Calculated properties

When Ba2PbMoO6 in I4/m is calculated with DFT-HSE06, the volume of the unit cell is 318.3 Å³ and the number of formula units Z is 2.